First-principles data

Task: estimate the r2SCAN result for Ca6Ag2AuN in P21/c.
Answer: unscreened plasma frequency 1.39 eV, r.m.s. Fermi speed 2.60 ×10⁵ m/s, electrical resistivity times electron MFP 70.8 ×10⁻¹⁶ Ω m², lowest free-carrier plasma energy 1.28 eV, maximum plasma frequency 1.50 eV and resistivity–mean free path product along the best axis 61.6 ×10⁻¹⁶ Ω m²

Q: What does r2SCAN+rVV10 give for Na2TlAg3Br6 in C2/m?
A: The energy separation between the two highest valence bands is 0.72 eV.

Q: What does r2SCAN+rVV10 give for MgAlC in R-3m?
A: The Im ε_inter at ħω = 3 eV is 7.3 and the Im ε_inter at ħω = 5 eV is 5.4.

Task: estimate the r2SCAN+U result for orthorhombic thallium europium chloride (TlEuCl3) in Cmcm, no. 63.
Answer: average spin moment per Eu atom including induced moments 6.97 Bohr magnetons